Q: What does PET-MAD-S 1.6+D3(BJ) (machine-learned potential) give for LaHF2 [No. 160] (remark: doubtful: it relaxed to a cell whose proportions differ from the given one's by over 8%)?
A: The cell volume V (hexagonal axes, 12 atoms) is 147.9 Å³ and the volume per atom is 12.33 Å³.

Task: estimate the r2SCAN result for SrCoPd [No. 11].
Answer: unit cell volume 1686 Å³, number of atoms in the cell 78 and volume per atom 21.61 Å³

Q: What does PET-OMat-S+D3(BJ) (machine-learned potential) give for AlGa2N3 [No. 36]?
A: The unit cell volume (Z = 4) is 267.1 Å³ and the volume per atom is 11.13 Å³.

Q: What does PBEsol give for rutile MgF2?
A: The unit cell volume is 65.85 Å³ and the number of formula units Z is 2.

Q: What does BEEF-vdW give for Cu3Si [No. 65]?
A: The cell volume V (Z = 2) is 99.13 Å³ and the volume per atom is 12.39 Å³.

Q: What does PBEsol give for Pb3Zn2S2Te3 [No. 8]?
A: The unit cell volume is 591.4 Å³, the number of atoms in the cell is 20 and the volume per atom is 29.57 Å³.

Q: What does r2SCAN give for Ca2Pt4Zn3In [No. 115]?
A: The unit cell volume (Z = 1) is 192.1 Å³.

Q: What does rVV10 give for InSbSe4 [No. 2]?
A: The cell volume is 659.7 Å³, the number of formula units Z is 4 and the volume per atom is 27.49 Å³.

Q: What does PBEsol give for CaCu2GaSi [No. 107]?
A: The cell volume V is 165.0 Å³ and the number of atoms in the cell is 10.

Task: estimate the PBEsol result for Zr2Ag [I4/mmm].
Answer: cell volume V (Z = 2) 123.4 Å³

Q: What does PBEsol give for TiRh [R-3m]?
A: The unit cell volume (hexagonal axes) is 89.39 Å³ and the number of atoms in the cell is 6.

Q: What does r2SCAN give for Ti6Hf2NbIn3 [No. 65]?
A: The unit cell volume is 458.0 Å³ and the number of formula units Z is 2.

Q: What does mBEEF give for NaMgSb [P4/nmm]?
A: The cell volume (Z = 2) is 161.8 Å³.

Task: estimate the HSE06 result for Ru4NiPt3P4 [P-43m].
Answer: conventional cell volume (12 atoms) 165.8 Å³

Q: What does PBEsol give for SrNi2Ge2 [No. 139]?
A: The unit-cell volume (Z = 2) is 173.0 Å³.

Task: estimate the r²SCAN+rVV10 result for Pt7AuSb16 [No. 2].
Answer: volume of the conventional unit cell 550.8 Å³ and number of formula units Z 1

Task: estimate the PBE result for CaPdH2 [P4/mmm].
Answer: unit-cell volume (4 atoms) 49.08 Å³

Q: What does LDA give for SiSn [No. 186]?
A: The unit cell volume is 103.4 Å³ and the number of formula units Z is 2.

Task: estimate the Stillinger-Weber (force field) result for ZnHgSTe [No. 25].
Answer: volume of the conventional unit cell 208.8 Å³ and number of formula units Z 2

Q: What does r²SCAN+rVV10 give for RbTl2CdBr5 [No. 140]?
A: The unit cell volume is 1170 Å³ and the number of atoms in the cell is 36.

Task: estimate the r²SCAN+rVV10 result for Ba4MnCuSi6 [No. 42] (remark: not the ground state).
Answer: conventional cell volume (Z = 4) 1231 Å³ and volume per atom 25.64 Å³

Q: What does r²SCAN+rVV10 give for Sc3Si5 [P-62m]?
A: The unit-cell volume (Z = 1) is 132.7 Å³ and the volume per atom is 16.59 Å³.

Task: estimate the PBE result for D019 MoRh3 [No. 194].
Answer: cell volume V 114.3 Å³ and number of atoms in the cell 8

Task: estimate the r2SCAN result for Na3WO4Cl [No. 129].
Answer: unit cell volume 296.1 Å³ and number of formula units Z 2

Q: What does r²SCAN+rVV10 give for Pd5As3 [No. 152]?
A: The unit cell volume is 391.4 Å³ and the number of formula units Z is 3.

Q: What does r²SCAN+rVV10 give for Pt3InAs5 [Pca21]?
A: The volume of the unit cell (Z = 4) is 675.0 Å³.

Task: estimate the r2SCAN result for KTl3(CO3)4 [No. 155].
Answer: volume of the unit cell (hexagonal axes) 835.2 Å³ and number of formula units Z 3

Q: What does r2SCAN give for RuRh3 [I4/mmm]?
A: The unit cell volume (8 atoms) is 109.6 Å³.

Q: What does r2SCAN give for Sr2PdIn2Sn4 [No. 139]?
A: The unit cell volume is 492.1 Å³ and the number of atoms in the cell is 18.

Task: estimate the r2SCAN result for Mn2Co4Ga [No. 99].
Answer: volume of the unit cell (Z = 4) 325.4 Å³

Q: What does r2SCAN give for Sr2MgF6 [No. 15]?
A: The conventional cell volume (Z = 4) is 540.4 Å³ and the volume per atom is 15.01 Å³.

Q: What does PBE give for CaMgCo2Al8 [No. 65]?
A: The conventional cell volume is 428.0 Å³ and the number of formula units Z is 2.